Calculated properties

We ran r²SCAN on triclinic KMnO8W2 (P-1, No. 2) and found that its cell volume is 309.4 Å³ and its number of atoms in the cell is 24.
We ran PET-OMat-S (machine-learned potential) on WMo3VC5 (Amm2) and found that its cell volume (20 atoms) is 204.1 Å³.